Calculated properties

Formula & Symmetry & Functional & Vibrational entropy at 50 K [J/(mol K)] & Vibrational entropy at 100 K [J/(mol K)] & Vibrational entropy at 200 K [J/(mol K)] & Vibrational entropy at 298 K [J/(mol K)] & Vibrational entropy at 600 K [J/(mol K)] & Vibrational entropy at 1000 K [J/(mol K)] \\
\hline
cubic Ca12Be17O29 & F-43m, No. 216 & r2SCAN & 17 & 128 & 464 & 789 & 1578 & 2256 \\
orthorhombic Ga4CO4 & Cmc2_1, No. 36 & r2SCAN & 9.9 & 40.5 & 108.0 & 166.5 & 297.0 & 405.0 \\
orthorhombic BaCaZnAs2 & Cmc2_1, No. 36 & r2SCAN+rVV10 & 24.0 & 72.0 & 143.5 & 190.5 & 276.0 & 339.0 \\
cubic CrSbS & P2_13, No. 198 & r2SCAN & 6.9 & 25.8 & 62.4 & 88.5 & 138.6 & 176.1 \\
triclinic K2H7P3O9 & P-1, No. 2 & r2SCAN & 46 & 130 & 260 & 359 & 588 & 802 \\
cubic LaCu7O12 & Im-3, No. 204 & r2SCAN & 12 & 64 & 208 & 344 & 644 & 886 \\
monoclinic Tl2Au2P2Se6 & C2/m, No. 12 & r2SCAN+rVV10 & 144 & 272 & 437 & 545 & 746 & 898 \\
Tm(SeO3)Cl & Pnma & r2SCAN & 18.0 & 53.4 & 112.8 & 157.8 & 249.6 & 322.2 \\
PdNb2O6 & C2/c & r2SCAN & 10.8 & 40.5 & 110.7 & 171.0 & 305.1 & 414.0 \\
LaRh2P2 & P4/nmm & r2SCAN & 12.0 & 46.0 & 107.5 & 151.5 & 234.5 & 297.5 \\
monoclinic Tl2PbZrS4 & C2/c, No. 15 & r2SCAN+rVV10 & 70.4 & 148.8 & 260.8 & 335.2 & 470.4 & 572.0 \\
monoclinic CuBeGaSe3 & Cm, No. 8 & r2SCAN & 21.0 & 64.2 & 136.2 & 187.8 & 286.2 & 361.2 \\